DFT results

Task: estimate the PBE+U result for Mn3CuV2O9 [P3c1] (remark: another spin order may be lower).
Answer: magnetic moment 14.00 μB/formula unit

Q: What does DFT (r2SCAN) give for LuGaSiO5 [Pbam]?
A: The magnetic moment is 0.00 μB per formula unit.

Q: What does DFT (r2SCAN) give for BeCo4Ti2Si [I41/amd, #141]?
A: The net magnetic moment is 0.00 μB per formula unit.

Q: What does DFT (r2SCAN) give for Ta32AuSr7O88 [C2, #5] (remark: the magnetic order is undecided)?
A: The total spin moment is 1.00 μB/formula unit.